Computed values

compound  space group  system  functional  remark  result  measured
As2Se3  P-3m1  -  HSE06 with spin–orbit coupling  -  undoped conductivity over relaxation time (600 K) 0.0030 ×10¹⁸ per Ω m s; undoped conductivity over relaxation time (900 K) 0.090 ×10¹⁸ per Ω m s  -
MgCuIn4  I4/mcm  -  DFT-r2SCAN  -  interband ε2 (0.5 eV) 109; interband ε2 (0.75 eV) 67; interband ε2 (1 eV) 83; interband ε2 (1.25 eV) 69; interband ε2 (1.5 eV) 59; interband ε2 (2 eV) 28  -
CoTi3Sn2(PO4)6  P1  -  r2SCAN+U and HSE06  signs depend on the cell's orientation  piezoelectric stress coefficient (e21) 0.04 C/m²; piezoelectric stress coefficient (e22) -0.03 C/m²; piezoelectric stress coefficient (e23) 0.00 C/m²; piezoelectric stress coefficient (e24) -0.24 C/m²; piezoelectric stress coefficient (e25) -0.01 C/m²; piezoelectric stress coefficient (e26) 0.01 C/m²  -
ZrTi7Co5  Imm2  -  DFT-r2SCAN  -  largest spin moment within a sphere 1.43 μB  -
MgCu2As2  I4/mmm  -  DFT-r2SCAN  -  mean Bader charge (Mg) 1.66 e; mean Bader charge (Cu) 0.16 e; mean Bader charge (As) -0.99 e  -
CaAg8Bi3  P3m1  -  DFT-r2SCAN  -  interband ε2 (0.5 eV) 86; interband ε2 (0.75 eV) 51; interband ε2 (1 eV) 45; interband ε2 (1.25 eV) 33; interband ε2 (1.5 eV) 32; interband ε2 (2 eV) 26  -
Au3VTe4  P-43m  -  PET-OMAD-S+D3(BJ) (machine-learned potential)  -  lowest optical phonon at the zone centre (negative if imaginary) 20.98 cm⁻¹; mean lattice thermal conductivity at 300 K 0.664 W/(m K); mean lattice thermal conductivity at 300 K with a single isotope of each element 0.665 W/(m K)  -
ZrTiCuIn  P4mm  -  DFT-r2SCAN  -  states at the Fermi level per eV per atom of its element (Zr 4d) 0.82; states at the Fermi level per eV per atom of its element (Ti 3d) 0.69; states at the Fermi level per eV per atom of its element (Cu 3d) 0.099; states at the Fermi level per eV per atom of its element (In 5s) 0.010; states at the Fermi level per eV per atom of its element (In 5p) 0.081  -
Sc2IrGa2  P4/mbm  -  DFT-r2SCAN  -  mean Bader charge (Sc) 1.56 e; mean Bader charge (Ir) -1.53 e; mean Bader charge (Ga) -0.79 e  -
In3GaAl2As6  Cm  -  SevenNet-l3i5 (machine-learned potential)  -  formation energy -0.3 eV/atom  -
ordered Cs1.5K0.5PdH2  Amm2  -  vdW-DF3-opt1  -  formation energy -0.3 eV/atom  -
dhcp Co  P63/mmc  -  DFT-PBEsol  -  resistivity at 300 K (a) 2.3 μΩ cm; resistivity at 300 K (c) 3.2 μΩ cm  Co (hexagonal, P63/mmc): resistivity 5.5 μΩ cm (in the basal plane, 298 K), resistivity 10.3 μΩ cm (along c, 298 K)
MnRh2Ir5  I4/mmm  -  r2SCAN with spin–orbit coupling  -  magnetic anisotropy constant -9.89 MJ/m³; magnetic anisotropy energy -6.9 meV per magnetic atom; spin magnetisation 0.22 T  -
Sc6PtAs2  P-62m  -  DFT-r2SCAN  -  field gradient Vzz (As) 0.13 ×10²¹ V/m²; field gradient's asymmetry (As) 0.00; quadrupole coupling size (As) 1.01 MHz; highest NQR line (As) 0.507 MHz  -
ordered Hf0.25Zr0.75Se1.5Te0.5  P3m1  at 4.5 GPa  vdW-DF-cx  -  computed band gap 0.0 eV  -
β-Mg2Si  -  at 3 GPa  SG4  -  lowest optical phonon at the zone centre (negative if imaginary) 277.8 cm⁻¹  -